DFT results

crystal; symmetry; theory; result
Ca₈CuIn₂; C2/m, No. 12; r2SCAN meta-GGA; "absorption cross section per particle volume (C_abs/V) for a small sphere immersed in water, 400 to 700 nm 34 μm²/μm³; absorption cross section per particle volume (C_abs/V) for a small sphere immersed in water, 700 to 1350 nm 6.6 μm²/μm³"
RbV₂Br₆; C2/m, No. 12; r2SCAN+U+rVV10; "Rb-site Vzz -3.02 ×10²¹ V/m²; electric field gradient asymmetry η at the rubidium nucleus 0.07; magnitude of the Rb quadrupole coupling constant 9.75 MHz; highest ν_NQR(Rb) 4.88 MHz; V-site Vzz 3.26 ×10²¹ V/m²; electric field gradient asymmetry η at the vanadium nucleus 0.03"
Sc2CuAl3; R-3m; r2SCAN with the coupling to phonons; Sommerfeld constant from r2SCAN with any spin-orbit coupling correction included 11.86 mJ/(mol K²)
Ce₄AmO₉; Imm2, No. 44; HSE06 hybrid DFT; "largest unsigned sphere-projected magnetic moment among americium sites 5.36 Bohr magnetons; largest unsigned sphere-projected magnetic moment among cerium sites 0.52 Bohr magnetons"